LiNbO3-type ZnTiO3 (R3c) by r2SCAN -> largest thickness-shear coupling k² 18.6 %, maximum effective transverse piezoelectric coefficient e_31,f 3.00 C/m2, highest figure of merit for piezoelectric energy harvesting 24.0 GPa
cubic Ga3AlP4 (P-43m) by r2SCAN -> largest thickness-shear coupling k² 0.2 %, maximum effective transverse piezoelectric coefficient e_31,f 0.10 C/m2, highest figure of merit for piezoelectric energy harvesting 0.1 GPa
orthorhombic Cu3VO6 (Cmc21) by r2SCAN and HSE06 -> largest thickness-shear coupling k² 1.6 %, maximum effective transverse piezoelectric coefficient e_31,f 0.75 C/m2, highest figure of merit for piezoelectric energy harvesting 4.3 GPa
LiAlGe (F-43m) by r2SCAN -> largest thickness-shear coupling k² 2.8 %, maximum effective transverse piezoelectric coefficient e_31,f 0.52 C/m2, highest figure of merit for piezoelectric energy harvesting 1.8 GPa